rVV10 predicts that ZrW$_{2}$S$_{5}$Se [No. 8] has a lowest optical phonon at the zone centre (negative if imaginary) of 51.50 cm⁻¹. SevenNet-0 (machine-learned potential) gives Be$_{4}$Se$_{3}$O [No. 215] a lowest optical phonon at the zone centre (negative if imaginary) of 61.43 cm⁻¹. r2SCAN+D3(BJ) gives β-vanadium pentoxide (-1.2% uniaxial deformation along [100]) a lowest optical phonon at the zone centre (negative if imaginary) of 102.9 cm⁻¹. r2SCAN predicts that Hg3Zn3Se5Te [P3m1] has a lowest optical phonon at the zone centre (negative if imaginary) of 16.17 cm⁻¹. r2SCAN+D3(BJ) predicts that Zn$_{6}$Te$_{5}$S [No. 8] (under biaxial strain of -1% in the (001) plane) has a lowest optical phonon at the zone centre (negative if imaginary) of 35.56 cm⁻¹. HSE06+D3 predicts that TiW$_{2}$O$_{8}$ [No. 164] has a lowest optical phonon at the zone centre (negative if imaginary) of 44.08 cm⁻¹. r2SCAN gives YCo$_{4}$Ga [No. 216] (-1% uniaxial deformation along [001]) a lowest optical phonon at the zone centre (negative if imaginary) of 103.0 cm⁻¹. r2SCAN+D3(BJ) predicts that CuAlCOCl4 [P-1] (+0.5% uniaxial strain along [100]) has a lowest optical phonon at the zone centre (negative if imaginary) of 31.45 cm⁻¹. HSE06 predicts that CaCu$_{2}$SiP [No. 107] has a lowest optical phonon at the zone centre (negative if imaginary) of 107.2 cm⁻¹. HSE06+D3(BJ) gives MoVSe$_{4}$ [No. 187] a lowest optical phonon at the zone centre (negative if imaginary) of 35.01 cm⁻¹. SevenNet-l3i5 (machine-learned potential) predicts that Ba$_{2}$SnSe$_{2}$S$_{2}$ [No. 11] has a lowest optical phonon at the zone centre (negative if imaginary) of -48.10 cm⁻¹. SevenNet-0 (machine-learned potential) predicts that MoNi3 [P63/mmc] has a lowest optical phonon at the zone centre (negative if imaginary) of 91.24 cm⁻¹. rVV10 gives Ti2Sn3S4Se6 [P3m1] (on the lattice of Hf2Sn3S4Se6) a lowest optical phonon at the zone centre (negative if imaginary) of -119.4 cm⁻¹. PBEsol predicts that CoAuP [No. 129] has a lowest optical phonon at the zone centre (negative if imaginary) of 40.72 cm⁻¹. HSE06 predicts that Ba$_{2}$AlAsO$_{6}$ [No. 225] has a lowest optical phonon at the zone centre (negative if imaginary) of 154.2 cm⁻¹. PET-MAD-S 1.6 (machine-learned potential) predicts that Sn2GeSi [Cm] has a lowest optical phonon at the zone centre (negative if imaginary) of 45.12 cm⁻¹. PBEsol gives BaPdSe$_{3}$ [No. 194] a lowest optical phonon at the zone centre (negative if imaginary) of -47.95 cm⁻¹. PBEsol gives Y$_{2}$ScInN$_{4}$ [No. 123] a lowest optical phonon at the zone centre (negative if imaginary) of -149.2 cm⁻¹. PET-OMAD-S (machine-learned potential) gives Pt$_{5}$Ga [No. 65] a lowest optical phonon at the zone centre (negative if imaginary) of 89.93 cm⁻¹. MACE-MPA-0 (machine-learned potential) predicts that Ir$_{2}$In$_{3}$ [No. 164] has a lowest optical phonon at the zone centre (negative if imaginary) of 82.75 cm⁻¹. PBEsol gives Y2TeS [R3m] a lowest optical phonon at the zone centre (negative if imaginary) of 127.8 cm⁻¹. HISS gives CaMnF$_{6}$ [No. 148] a lowest optical phonon at the zone centre (negative if imaginary) of 48.38 cm⁻¹. PBEsol gives Na$_{2}$LiInBr$_{2}$Cl$_{4}$ [No. 1] (+0.8% uniaxial deformation along [100]) a lowest optical phonon at the zone centre (negative if imaginary) of 50.95 cm⁻¹, a mean electronic relative permittivity of 2.896 and a long-wavelength refractive index (mean over directions) of 1.702. PBEsol predicts that shandite-type Ni$_{3}$In$_{2}$Se$_{2}$ (at 16 GPa) has a lowest optical phonon at the zone centre (negative if imaginary) of 98.31 cm⁻¹. r2SCAN predicts that SrCaAu2Ga2 [P-3m1] (+1.5% uniaxial strain along [1-100]) has a lowest optical phonon at the zone centre (negative if imaginary) of 57.34 cm⁻¹. HSE06 gives SrPdCu$_{4}$ [No. 187] a lowest optical phonon at the zone centre (negative if imaginary) of 73.68 cm⁻¹. PBEsol predicts that VMoF6 [R-3] (+1.5% uniaxial strain along [11-20]) has a lowest optical phonon at the zone centre (negative if imaginary) of 101.1 cm⁻¹. MACE-MPA-0 (machine-learned potential) gives Ba$_{2}$LaSbO$_{6}$ [No. 225] (lattice parameters set to Ba$_{2}$HoSbO$_{6}$ values) a lowest optical phonon at the zone centre (negative if imaginary) of -129.1 cm⁻¹. PBEsol predicts that ZrRhPdAu [Pmmm] (+1.6% uniaxial strain along [010], other dimensions held) has a lowest optical phonon at the zone centre (negative if imaginary) of 117.0 cm⁻¹. r2SCAN predicts that GaAlBSb$_{3}$ [No. 44] has a lowest optical phonon at the zone centre (negative if imaginary) of 59.16 cm⁻¹, a mean lattice thermal conductivity at 300 K of 25.51 W/(m K) and a mean lattice thermal conductivity at 300 K with a single isotope of each element of 26.44 W/(m K). PBEsol predicts that ScAl4Sb5 [I-4] has a lowest optical phonon at the zone centre (negative if imaginary) of 57.48 cm⁻¹, a mean electronic relative permittivity of 11.90 and a long-wavelength refractive index (mean over directions) of 3.449. MACE-MPA-0 (machine-learned potential) predicts that Ba2CdO3 [Immm] has a lowest optical phonon at the zone centre (negative if imaginary) of -114.3 cm⁻¹.